Simulation summary

| Formula | System | Method | Theoretical Eg (direct) [eV] |
|---|---|---|---|
| wurtzite germanium carbide | (0001) biaxial strain, ε∥ = +2%, ε⊥ = 0 | B3LYP | 4.102 |